DFT results

DD-RSH-CAM predicts that a P dopant on an O site (site 3 of 3) in orthorhombic Ba4AgAuO6 (Cmcm, No. 63) (1-in-12 replacement) has a calculated E_LUMO − E_HOMO of 0.000 eV. hybrid DFT (HSE06) gives Ga6P2AsSb3 (P3m1) a calculated E_LUMO − E_HOMO of 0.078 eV. N12 gives a neutral missing Ba atom (3-fold site) in monoclinic Ba3Sc2Bi4 (C2/m, No. 12) (27-atom host supercell) a calculated E_LUMO − E_HOMO of 0.000 eV. DFT (r2SCAN) predicts that MgHg4Te5 (Cm) has a calculated E_LUMO − E_HOMO of 0.000 eV. HSE06+D3(BJ) gives a Sb dopant on a Sn site in monoclinic ZrSnS2Se2 (C2/m, No. 12) (1-in-6 replacement) a calculated E_LUMO − E_HOMO of 0.000 eV. BEEF-vdW gives a Cd dopant on a Cu site in tetragonal CFTS (Cu2FeSnS4) (I-42m, No. 121) (1-in-8 replacement) (remark: not the ground state) a calculated E_LUMO − E_HOMO of 0.000 eV. DFT (r2SCAN) gives a Rh dopant on a Ru site in cubic RuCuAl (F-43m, No. 216) (1-in-8 replacement) a calculated E_LUMO − E_HOMO of 0.000 eV. r2SCAN+rVV10 gives a Tl dopant on a Pb site (7-fold site) in monoclinic ordered Cs0.5K1.5MgPb (Pm, No. 6) (with 25% thallium) a calculated E_LUMO − E_HOMO of 0.000 eV.